Computed values

DFT-r2SCAN predicts that monoclinic W4Ti (C2/m, monoclinic) has a conventional cell volume (Z = 2) of 158.6 Å³.
DFT-r2SCAN gives monoclinic InAlSc6N8 (P2, monoclinic) a unit-cell volume of 180.1 Å³, a number of formula units Z of 1 and a volume per atom of 11.26 Å³.
DFT-r2SCAN predicts that tetragonal CdKCl2Br (P4/mmm, tetragonal) has a cell volume (5 atoms) of 148.3 Å³.
PET-MAD-S 1.6 (machine-learned potential) predicts that tetragonal Au3In3N2Bi2 (P4mm, tetragonal) has a conventional cell volume (Z = 1) of 213.9 Å³ and a volume per atom of 21.39 Å³.
DFT-r2SCAN gives tetragonal Sn2KCl5 (I4/mcm, tetragonal) a cell volume of 905.9 Å³ and a number of formula units Z of 4.
PET-OMat-S (machine-learned potential) gives orthorhombic GaC2N (Pmm2, orthorhombic) a unit cell volume (Z = 1) of 34.33 Å³.
DFT-r2SCAN gives tetragonal InCd2Cs2 (I4/mmm, tetragonal) a conventional cell volume of 816.8 Å³ and a number of atoms in the cell of 20.
DFT-r2SCAN gives cubic IrScC (P2_13, cubic) a unit-cell volume of 163.3 Å³ and a number of atoms in the cell of 12.
r²SCAN+U gives orthorhombic Co2CaO4 (Pmmn, orthorhombic) a unit cell volume (28 atoms) of 299.0 Å³.
DFT-r2SCAN gives Ba3SrPd2Ag6Ga8 (Fmm2) a cell volume of 1812 Å³ and a number of atoms in the cell of 80.
optB88-vdW gives trigonal ZrTaN2 (P3m1, trigonal) a volume of the unit cell (Z = 1) of 57.02 Å³.
PET-OMat-S+D3(BJ) (machine-learned potential) gives orthorhombic Cu2Y2Sr2SeSTe4 (Amm2, orthorhombic) a unit-cell volume of 619.4 Å³ and a number of formula units Z of 2.
DFT-r2SCAN predicts that orthorhombic Sn4AuSb3 (Pmn2_1, orthorhombic) has a volume of the unit cell (Z = 2) of 560.2 Å³ and a volume per atom of 35.01 Å³.
DFT-r2SCAN predicts that B2 ZnNd has a unit cell volume (Z = 1) of 49.40 Å³ and a volume per atom of 24.70 Å³.
DFT-r2SCAN gives Sc6P2Te3Se (C2/m) a unit cell volume of 534.0 Å³ and a number of atoms in the cell of 24.
AM05 gives tetragonal MgRb2H4 (I4/mmm, tetragonal) a cell volume V of 247.4 Å³ and a number of atoms in the cell of 14.
r²SCAN+rVV10 predicts that rhombohedral CaLi2Ge2Te4 (R-3m, rhombohedral) has a unit cell volume (hexagonal axes) of 717.9 Å³ and a number of atoms in the cell of 27.
DFT-r2SCAN predicts that orthorhombic Au3Ag2La2 (Cmcm, orthorhombic) has a cell volume (28 atoms) of 666.7 Å³.
optB88-vdW gives LaB6 (Pm-3m) a volume of the conventional unit cell (Z = 1) of 72.01 Å³.
rVV10 gives monoclinic C6H4N2O (P2_1/c, monoclinic) a unit-cell volume of 526.3 Å³ and a number of atoms in the cell of 52.
DFT-PBEsol gives tetragonal Hg3MgS4 (P-4m2, tetragonal) a volume of the unit cell of 197.7 Å³ and a number of formula units Z of 1.
DFT (LDA) predicts that hexagonal Al6CuIr (P-6m2, hexagonal) has a unit-cell volume (8 atoms) of 119.7 Å³.
DFT-HSE06 gives tetragonal V7NbO8 (I-42m, tetragonal) a conventional cell volume (Z = 2) of 320.3 Å³ and a volume per atom of 10.01 Å³.
DFT-r2SCAN gives tetragonal Co4FeTi3B2 (P4/mbm, tetragonal) a volume of the unit cell (Z = 2) of 215.2 Å³ and a volume per atom of 10.76 Å³.